First-principles data

Fe2Au6Li (C2/m)
functional: GGA-PBEsol
unit-cell volume (18 atoms): 277.5 Å³

In2O3 (R-3m)
functional: GGA-PBE
remark: doubtful: it relaxed to a cell whose proportions differ from the given one's by over 8%
unit-cell volume (hexagonal axes, 15 atoms): 487.4 Å³